Calculated properties

- TiMo5RuAg (Pmm2, orthorhombic): PET-MAD-S 1.6 (machine-learned potential) unit cell volume 123.6 Å³, number of formula units Z 1
- PtV2SnS8 (P2/m, monoclinic): r2SCAN+D3(BJ) unit cell volume (Z = 1) 231.4 Å³
- rocksalt zirconium mononitride (Fm-3m, cubic): DFT-PBE unit-cell volume (Z = 4) 97.06 Å³
- BaSrSnGeN4 (I-4, tetragonal): DFT-r2SCAN unit cell volume 264.7 Å³, number of formula units Z 2